C8H8CuN2O6 (space group P2_1/c, no. 14); r²SCAN+rVV10; magnetic polarization J: 0.048 T
MoW3Na2K2O12 (space group Amm2, no. 38); r²SCAN+U; magnetic polarization J: 0.12 T; spin polarisation at the Fermi level: 1 %
Ni5Fe7P4 (space group P1, no. 1); DFT-r2SCAN; magnetic polarization J: 1.14 T; spin polarisation at the Fermi level: -41 %
Ga2Ba5 (space group Ibam, no. 72); DFT-r2SCAN; magnetic polarization J: 0.001 T; spin polarisation at the Fermi level: 81 %
VCr2Na3Te6 (space group C2/m, no. 12); r²SCAN+rVV10; magnetic polarization J: 0.30 T; spin polarisation at the Fermi level: 79 %
Ni2IrB (space group Cmcm); DFT-r2SCAN; magnetic polarization J: 0.19 T; spin polarisation at the Fermi level: -36 %
Cr2PdTe4 (space group Fd-3m, no. 227); r²SCAN+rVV10; magnetic polarization J: 0.36 T; spin polarisation at the Fermi level: 6 %
Pu2LuO4 (space group Fd-3m, no. 227); DFT-r2SCAN; magnetic polarization J: 1.12 T; spin polarisation at the Fermi level: 100 %
SnZrY (space group P4/nmm, no. 129); DFT-r2SCAN; magnetic polarization J: 0.021 T; spin polarisation at the Fermi level: -20 %
C10H10N12NiO2 (space group P2_1/c, no. 14); r²SCAN+rVV10; magnetic polarization J: 0.070 T
ZnNiCoTa (space group F-43m, no. 216); DFT-r2SCAN; magnetic polarization J: 0.45 T; spin polarisation at the Fermi level: 65 %
C10H20Cl2CuN4O10 (space group P-1, no. 2); r²SCAN+rVV10; magnetic polarization J: 0.027 T
Ag3Cl3F (space group Cmcm, no. 63); r²SCAN+rVV10; magnetic polarization J: 0.028 T; spin polarisation at the Fermi level: -22 %
Al11Fe4 (space group P-1, no. 2); DFT-r2SCAN; magnetic polarization J: 0.17 T; spin polarisation at the Fermi level: 73 %
CeTl3Sb2S6 (space group C2/m, no. 12); r²SCAN+rVV10; magnetic polarization J: 0.037 T
C12H8N2O9P2VZn2 (space group P-1, no. 2); r²SCAN+rVV10; magnetic polarization J: 0.031 T